Within DFT-r2SCAN, Al2GaInN4 (space group Amm2, no. 38) is found to have a ρ_calc of 5.148 g/cc, a mean nearest-neighbour distance of 1.928 Å, a lattice parameter a of 3.220 Å, a b-axis lattice constant of 6.458 Å, a lattice parameter c of 9.138 Å and a ⟨d_NN⟩ (N site, 4-fold coordination) of 1.979 Å.
Within r2SCAN+U, gadolinite (Be2FeO10Si2Y2) (absolute temperature 300 K) is found to have a frequency ω at which the normalized cumulative κ_L of 100 nm grains reaches 50% of 94 cm⁻¹ and a frequency ω at which the normalized cumulative κ_L of 100 nm grains reaches 90% of 328 cm⁻¹.
Within TPSS, Ba2CdCu (space group R3m, no. 160) (remark: doubtful: it includes the strain energy of another functional's geometry) is found to have a formation energy per atom of -0.09 eV per atom.
Within DFT-r2SCAN, a (010) slab of MoO3 (space group Pc, no. 7) (O-terminated, with MoO beneath, from the bulk band edges) is found to have a surface IP of 8.72 eV. In experiments on MoO3 (Pnma), the surface ionisation energy is 9.5 eV.
Co2NiRh (space group Pmma, no. 51) was studied in DFT-r2SCAN, where its local magnetic moment on Ni equals 0.87 Bohr magnetons and its local magnetic moment on Rh equals 0.92 Bohr magnetons.
Within r2SCAN with HSE06 band edges, Zr2Si in contact with ZnS(110) (remark: this method failed its lab check) is found to have an n-type barrier height of 0.98 eV and a p-type barrier height of 2.38 eV.
Within PET-MAD-S 1.6 (machine-learned potential), SnSi7C8 (space group R3m) (+2% biaxial strain in the (0001) plane) is found to have a mean atomic volume of 11.5 Å³ per atom.
Within r2SCAN+rVV10, AgFe2GaTe4 (space group I-42m, no. 121) is found to have an average Bader charge of Ag of 0.12 e, an average Bader charge of Fe of 0.73 e, an average Bader charge of Ga of 0.67 e and an average Bader charge of Te of -0.56 e.
The (100) surface of RuSi (space group C2/m) (ending in RuSi over RuSi) was studied in DFT-r2SCAN, where its outward relaxation of surface Ru atoms relative to the slab center equals -0.07 Å and its outward relaxation of surface Si atoms relative to the slab center equals -0.01 Å.
HfPtSi (space group F-43m, no. 216) was studied in r2SCAN shifted to the HSE06 gap, where its direct absorption coefficient at 589 nm equals 0.00 per μm and its ideal PCE at 0.5 μm absorber thickness (direct transitions only) equals 3.7 %.
C5W2Zr3 (space group R-3m, no. 166) was studied in AM05, where its DOS near E_F (about ±0.2 eV) equals 0.270 states/eV per atom.
Within DFT-r2SCAN, a (11-20) slab of AlBe2Ir3 (space group P-3m1, no. 164) is found to have a surface energy of 2.69 J m-2.
Within DFT-r2SCAN, La2PtAuGe4 (space group Amm2) (remark: metallic, and in good metals electrons carry most of the heat) is found to have a bulk/shear modulus ratio of 2.37, a P-wave velocity V_P of 4.07 km/s, a shear-wave speed c_s of 2.12 km/s, a mean sound velocity v_m of 2.37 km/s, a Debye temperature (Θ_D) of 253 K and a minimum phonon thermal conductivity of 0.59 W m-1 K-1.
NY2 (space group P-3m1, no. 164) was studied in r2SCAN+rVV10, where its shear modulus equals 42.0 GPa, its Young's modulus equals 108 GPa, its Poisson's ratio ν equals 0.29, its ρ_calc equals 5.07 g/cc, its incompressibility K equals 83.4 GPa and its universal anisotropic index equals 3.1.
Within DFT-r2SCAN, Mg2Na5Tl4 (space group P2/m, no. 10) is found to have an interband part of Im ε(ω) at a photon energy of 3 eV of 5.4 and an interband part of Im ε(ω) at a photon energy of 5 eV of 1.7.
Within r2SCAN+rVV10, GeAs4Se7 (space group P-3m1) is found to have a m_h* (ab plane) of 0.55 m_0 and a m_h* (∥ c) of 0.49 m_0.
BaS2Sr2Te (space group Cc, no. 9) was studied in MACE-MPA-0+D3(BJ) (machine-learned potential), where its formation energy per atom equals -2.05 eV per atom.
Within DFT-r2SCAN, La3Co2Ge4 (space group C2/m) is found to have an electric field gradient V_zz at Co of -4.02 ×10²¹ V/m², an EFG asymmetry (Co) of 0.97, a magnitude of C_Q(Co) of 40.8 MHz and a highest Co NQR frequency of 7.86 MHz.
The (011) surface of SrNi2Si (space group Pmmn) (ending in Sr over Ni) was studied in DFT-r2SCAN, where its average surface stress (f_xx + f_yy)/2 (positive in tension) equals 1.4 N/m.
A neutral lanthanum vacancy in Au3La3Mg2Tl (space group Amm2, no. 38) (Wyckoff position 2a at (0, 0, 0), La-rich limit) was studied in DFT-r2SCAN, where its unrelaxed defect formation energy equals 2.97 eV.
CrGaMn2 (space group P4/mmm, no. 123) was studied in DFT-r2SCAN, where its colour parameter L* equals 76, its CIE 1976 a* coordinate equals 1, its CIELAB b* equals 4 and its CIELAB chroma C* equals 4.
InMg2MoO6 (space group P1, no. 1) was studied in r2SCAN+U and HSE06 (remark: signs depend on the cell's orientation), where its piezoelectric constant e11 equals 0.19 C/m², its piezoelectric constant e12 equals 0.61 C/m², its piezoelectric constant e13 equals 0.26 C/m², its piezoelectric constant e14 equals -0.01 C/m², its piezoelectric constant e15 equals 0.75 C/m² and its piezoelectric constant e16 equals -0.41 C/m².
Electron transport in O3W (space group P21/c, no. 14) was studied in HSE06 with spin–orbit coupling, where its maximum power factor per unit relaxation time (PF/τ) at 300 K equals 13 ×10¹⁰ W/(m K² s), its maximum power factor per unit relaxation time (PF/τ) at 600 K equals 29 ×10¹⁰ W/(m K² s) and its maximum power factor per unit relaxation time (PF/τ) at 900 K equals 51 ×10¹⁰ W/(m K² s).
La3Bi5O12 (space group I-43m) was studied in DFT-r2SCAN, where its hole Fröhlich coupling constant equals 8.41 and its mean polar LO phonon energy equals 50 meV.
Within DFT-r2SCAN, Ir3PY (space group I4mm, no. 107) is found to have an electric field gradient V_zz at Y of 3.96 ×10²¹ V/m², an EFG asymmetry (Y) of 0.00, an electric field gradient V_zz at P of -4.19 ×10²¹ V/m² and an EFG asymmetry (P) of 0.00.
Within DFT-r2SCAN, AlZn7 (space group P-6m2, no. 187) is found to have a mean atomic volume of 14.8 Å³ per atom.
Within DFT-r2SCAN, CePdSb (space group P63/mmc) is found to have a slope of E_g versus pressure of -19.2 meV/GPa, a computed band gap volume deformation potential of 1.49 eV, a computed direct-gap volume deformation potential a_V of 1.52 eV, a logarithmic derivative of the magnetic moment with respect to volume of 0.17 and an incompressibility K of 77.6 GPa.
Within DFT-r2SCAN, CInTiV (space group P-3m1, no. 164) is found to have a nearest-neighbour V–C distance of 2.04 Å, a nearest-neighbour Ti–C distance of 2.11 Å and a nearest-neighbour V–In distance of 2.93 Å.
Within r2SCAN+U+rVV10, Cl6KTl2V (space group R-3, no. 148) is found to have an E_hull of 20 meV atom⁻¹, a ρ_calc of 4.23 g/cc and a formation energy E_f calculated with spin–orbit coupling (SOC) of -1.487 eV per atom.
Within r2SCAN+rVV10, Rb2BaMgBr6 (space group P21/c) is found to have a nearest-neighbour Mg–Br distance of 2.67 Å, a nearest-neighbour Ba–Br distance of 3.15 Å and a nearest-neighbour Rb–Br distance of 3.40 Å.
Within DFT-r2SCAN, As2Ni4Sc (space group P42/mnm, no. 136) is found to have a root-mean-square displacement of scandium along the c axis at 298 K of 0.084 Å, a u_rms of Sc perpendicular to c at 298 K of 0.084 Å, a root-mean-square displacement of nickel along the c axis at 298 K of 0.075 Å, a u_rms of Ni perpendicular to c at 298 K of 0.081 Å, a root-mean-square displacement of arsenic along the c axis at 298 K of 0.063 Å and a u_rms of As perpendicular to c at 298 K of 0.076 Å.
tetragonal Ba4As2O(001) covered by tetragonal Pt2Si(101) was studied in r2SCAN+rVV10 (remark: this method failed a lab check: work of separation), where its ideal work of separation (W_sep) equals 1.32 J m-2.